Task: estimate the PET-OMAD-S (machine-learned potential) result for rocksalt scandium antimonide [Fm-3m, #225] (at 4.5 GPa).
Answer: longitudinal sound velocity vl (polycrystalline) 4.788 km/s, shear sound speed (polycrystalline) 2.547 km/s and θD from elastic constants 297.7 K

Q: What does r2SCAN give for As2HfMn [P-3m1, #164]?
A: The formation energy per atom is -0.83 eV per atom.